Simulation summary

formula	space group	case	method	remark	result	experiment
NbLuSr2O6 double perovskite	-	hole carriers	r2SCAN + spin-orbit coupling	-	thermopower at 900 K for a doping level of 1e+18 cm⁻³ 860 μV K⁻¹; thermopower at 900 K for a doping level of 1e+19 cm⁻³ 661 μV K⁻¹; thermopower at 900 K for a doping level of 1e+20 cm⁻³ 463 μV K⁻¹; thermopower at 900 K for a doping level of 1e+21 cm⁻³ 266 μV K⁻¹	-
orthorhombic Pt3Pd2Ti3	Immm	-	r2SCAN	-	Ti 3d orbital occupancy per atom 2.8; normalized first moment of the occupied Ti 3d projected density of states about EF -2.69 eV; Pd 4d orbital occupancy per atom 9.2; normalized first moment of the occupied Pd 4d projected density of states about EF -3.49 eV; Pt 5d orbital occupancy per atom 8.9; normalized first moment of the occupied Pt 5d projected density of states about EF -4.11 eV	-
InAlAs2–Ta2Zr2O9 interface	-	-	r2SCAN	a learned potential made the glass; this method failed its lab check	dielectric film density 6.254 g/cm^3; electronic dielectric constant of the gate insulator 4.120	-
dehydroxylated pyrophyllite (Al2Si4O11)	P-1	Zn at an interstitial site (Zn_i)	the study of a defect (r2SCAN+rVV10, against HSE06's band edges)	-	defect formation energy E_f (EF at midgap, most favorable chemical potentials) 2.54 eV; ΔEf of the interstitial (EF at mid-gap, μ of the pure element) 2.54 eV	-
trigonal Zn2BaN2	P-3m1	-	HSE06	without LO-TO splitting	top zone-centre optical mode 486 1/cm	-
tetragonal Sr3SiO5	P4/ncc	at 600 K	r2SCAN	-	a-axis phonon thermal conductivity κph 1.2 W/m-K; κL,b 1.2 W/m-K; κ_lat (c axis) 1.1 W/m-K	-
triclinic Pb2B2O5	P1	Tl substitutional on Pb (Tl_Pb), site 1a at 0.57 0.95 0.86	HSE06	-	E(+1/0) - E_VBM 0.88 eV; E_CBM - E(+1/0) 2.89 eV; E(0/-1) - E_VBM 0.88 eV; E_CBM - E(0/-1) 2.88 eV	-
alumina with a crystalline TaZrC2 metal gate, with 4.5 interfacial O atoms per nm²	-	-	r2SCAN	a learned potential made the glass	work function of the separated electrode 4.687 eV	-
monoclinic GaInCu2Te2Se2	C2	-	r2SCAN + spin-orbit coupling	The undoped crystal's own electrons and holes change the coefficient by 10 μV/K or more up to 10¹⁹ per cm³ at 600 K and up to 10¹⁹ at 900 K, and the second set's often at heavier doping and lower temperature too. Those values, of which some even have their sign reversed, hang on the gap, and on giving electrons and holes the same relaxation time. r2SCAN usually makes a gap too narrow. HSE06 gives these bands a gap of 0.84 eV	electrical conductivity per relaxation time σ/τ of the undoped material at 300 K 0.0052 ×10¹⁸ per Ω m s; electrical conductivity per relaxation time σ/τ of the undoped material at 600 K 0.19 ×10¹⁸ per Ω m s; electrical conductivity per relaxation time σ/τ of the undoped material at 900 K 0.78 ×10¹⁸ per Ω m s	-
tetragonal OsK2RbO4 (100) surface	I-4m2	9.5 Å film	HSE06	doubtful: it includes the strain energy of another functional's geometry	γ_surf 0.3 J/m²	-
cubic Cu	Fm-3m	-	WC	-	B0 170 GPa	bulk modulus = 140 GPa (fcc)
monoclinic NbTaLa2Se8	C2	-	PBEsol	without LO-TO splitting	top zone-centre optical mode 267 1/cm	-
monoclinic Ta5ScC5	C2/m	-	r2SCAN	-	Bader volume averaged over Sc sites 8.3 Å^3; Bader volume averaged over Ta sites 12.9 Å^3; Bader volume averaged over C sites 12.0 Å^3	-
rhombohedral Zn4PtAu2	R-3m	-	PBEsol	-	lowest ω_opt(Γ) (< 0 if imaginary) 43.44 1/cm; basal-plane ρe-ph at 300 K 7.701 micro-ohm cm; c-axis ρe-ph at 300 K 19.90 micro-ohm cm; e-ph coupling constant 0.299; average distance an electron travels between collisions at 300 K 15.63 nm	-
tetragonal InZn2NaTe4	I-42m	-	strained cells' stresses (r2SCAN+rVV10)	-	longitudinal modulus M passed to AMSET 53 GPa	-
triclinic MnSb2F12	P-1	-	r2SCAN+U+rVV10	-	magnetic moment per atom 0.0 μB/atom	-
Zr4Co2N	Fd-3m	-	r2SCAN	-	G 80.5 GPa; E-modulus 206 GPa; Poisson's coefficient ν 0.28; theoretical density 7.33 g/cm^3; bulk modulus B 153 GPa; elastic anisotropy (universal index) 0.00	-
hexagonal HfK2H6	P-62m	Nb substitutional on Hf (Nb_Hf)	r2SCAN with HSE06 band edges	-	0–0 transition energy for hole capture starting from charge state 0 3.79 eV; Franck–Condon shift for hole capture at charge 0 0.46 eV; mean phonon energy Eph for capture of a hole by the 0 charge state 141 meV; classical hole capture barrier from the configuration coordinate diagram (initial charge 0) 6.03 eV; emission maximum assuming radiative hole capture by a center of charge 0 3.33 eV; luminescence band width at 300 K for capture of a hole by the defect with charge 0 0.60 eV	-
tetragonal In6NiCa	P4/mmm	-	r2SCAN	-	Drude plasma frequency 5.06 eV; √⟨v_F²⟩ 8.50 ×10⁵ m/s; bulk resistivity × electron mean free path 17.5 ×10⁻¹⁶ Ω m²; minimum plasma frequency 4.87 eV; Drude plasma energy (maximum over directions) 5.16 eV; figure of merit ρλ along the optimal transport axis 16.9 ×10⁻¹⁶ Ω m²	-
Ni3Sn-type InSc3	-	-	r2SCAN	-	normalized volume derivative of the magnetic moment, (V/M)(dM/dV) 0.20; bulk modulus B 67.4 GPa	-
BaPdTeO6	P312	-	r2SCAN	-	maximum phonon frequency 680 1/cm; highest long-wavelength LO phonon frequency ωLO 678 1/cm; average phonon wavenumber 372 1/cm; Debye temperature θD from the average phonon frequency 713 K; largest gap in the vibrational density of states (VDOS) 137 1/cm; ZPE 69.1 meV/atom	-
monoclinic Y5Te7	C2/m	-	r2SCAN+rVV10	-	Y 4d PDOS at EF (states/eV/Y atom) 0.46; Te 5s PDOS at EF (states/eV/Te atom) 0.002; Te 5p PDOS at EF (states/eV/Te atom) 0.033	-
orthorhombic NbSbO4	Pna2_1	at 300 K	r2SCAN	-	a-axis phonon thermal conductivity κph 2.4 W/m-K; κL,b 1.5 W/m-K; κ_lat (c axis) 2.2 W/m-K	-
hexagonal GaTaZrC	P-6m2	-	r2SCAN	-	ρ × λ (worst axis) 25.2 ×10⁻¹⁶ Ω m²	-